First-principles data

[PBEsol] Lu1 Te2 Tl1 [R-3m]: shear modulus (Hill average) = 22.73 GPa, Young's modulus (Hill average) = 56.61 GPa, elastic constant C11 = 65.09 GPa, elastic constant C12 = 17.28 GPa, elastic constant C13 = 26.58 GPa
[PET-OMAD-S (machine-learned potential)] La2S2Se [Immm]: shear modulus (Hill average) = 11.08 GPa, Young's modulus (Hill average) = 30.13 GPa, Poisson's ratio (Hill average) = 0.359, longitudinal speed of sound in a polycrystal = 3.435 km/s, transverse speed of sound in a polycrystal = 1.609 km/s, elastic Debye temperature = 168.7 K
[PBEsol] Ca1 Mg2 O8 Sb2 [P-3]: shear modulus (Hill average) = 18.84 GPa, Young's modulus (Hill average) = 52.01 GPa, elastic constant C11 = 122.1 GPa, elastic constant C12 = 64.53 GPa, elastic constant C13 = 46.10 GPa
[PET-OMat-S (machine-learned potential)] Ba1 Cu2 Ge2 Lu1 [P-3m1]: shear modulus (Hill average) = 38.36 GPa, Young's modulus (Hill average) = 95.80 GPa, elastic constant C11 = 135.9 GPa, elastic constant C12 = 31.00 GPa, elastic constant C13 = 36.83 GPa, elastic constant C33 = 96.11 GPa
[PET-OMAD-S (machine-learned potential)] ordered Lu2CS0.5Se0.5 [P-6m2]: shear modulus (Hill average) = 68.61 GPa, Young's modulus (Hill average) = 167.6 GPa, elastic constant C11 = 178.8 GPa, elastic constant C12 = 38.49 GPa, elastic constant C13 = 69.73 GPa, elastic constant C33 = 195.5 GPa
[MACE-MPA-0 (machine-learned potential)] Nb2Ir3Ru3 [P-6m2], 1 + 1 superlattice: shear modulus (Hill average) = 145.8 GPa, Young's modulus (Hill average) = 380.4 GPa, highest zone-centre vibration of the computed cell = 204.1 cm⁻¹, Poisson's ratio (Hill average) = 0.304, longitudinal speed of sound in a polycrystal = 5.936 km/s, transverse speed of sound in a polycrystal = 3.147 km/s
[MACE-MPA-0 (machine-learned potential)] ZrTaCo [Fmmm]: shear modulus (Hill average) = 48.29 GPa, Young's modulus (Hill average) = 132.9 GPa, Poisson's ratio (Hill average) = 0.376, longitudinal speed of sound in a polycrystal = 4.723 km/s, transverse speed of sound in a polycrystal = 2.103 km/s, elastic Debye temperature = 275.9 K
[PET-OMat-S (machine-learned potential)] Nb2 P7 Si1 Ta2 [P1]: shear modulus (Hill average) = 71.03 GPa, Young's modulus (Hill average) = 181.1 GPa, Poisson's ratio (Hill average) = 0.275, longitudinal speed of sound in a polycrystal = 5.838 km/s, transverse speed of sound in a polycrystal = 3.252 km/s, elastic Debye temperature = 424.9 K
[Stillinger-Weber (force field)] Cd3Zn3S4Te2 [P3m1]: shear modulus (Hill average) = 35.69 GPa, Young's modulus (Hill average) = 92.59 GPa, elastic constant C11 = 134.8 GPa, elastic constant C12 = 55.39 GPa, elastic constant C13 = 45.87 GPa, elastic constant C33 = 122.1 GPa
[PET-OMat-S+D3(BJ) (machine-learned potential)] Al2 As6 B1 Ga1 In2 [Cm]: shear modulus (Hill average) = 34.96 GPa, Young's modulus (Hill average) = 89.76 GPa, highest zone-centre vibration of the computed cell = 574.4 cm⁻¹, energy of mixing from GaAl4BAs6 and GaIn4BAs6 in the Cm structure = -2.977 meV/atom, Poisson's ratio (Hill average) = 0.284, Vickers hardness (empirical estimate) = 5.279 GPa
[SevenNet-0 (machine-learned potential)] Au4 In3 O8 Sb1 [R-3m]: shear modulus (Hill average) = 21.54 GPa, Young's modulus (Hill average) = 60.42 GPa, elastic constant C11 = 129.7 GPa, elastic constant C12 = 67.37 GPa, elastic constant C13 = 88.40 GPa, elastic constant C33 = 228.6 GPa
[PET-OMat-S (machine-learned potential)] Ni2AgAl3 [P4/mmm]: shear modulus (Hill average) = 52.32 GPa, Young's modulus (Hill average) = 138.5 GPa, elastic constant C11 = 184.1 GPa, elastic constant C12 = 106.9 GPa, elastic constant C13 = 111.2 GPa, elastic constant C33 = 154.2 GPa
[MACE-MPA-0 (machine-learned potential)] Fe2 Mn1 Ni4 Pt1 [P4/mmm]: shear modulus (Hill average) = 85.86 GPa, Young's modulus (Hill average) = 222.8 GPa, elastic constant C11 = 242.9 GPa, elastic constant C12 = 144.7 GPa, elastic constant C13 = 151.6 GPa, elastic constant C33 = 271.1 GPa
[MACE-MPA-0 (machine-learned potential)] Mo1 Ni2 [P6/mmm]: shear modulus (Hill average) = 92.02 GPa, Young's modulus (Hill average) = 246.9 GPa, elastic constant C11 = 384.9 GPa, elastic constant C12 = 186.0 GPa, elastic constant C13 = 162.3 GPa, elastic constant C33 = 575.7 GPa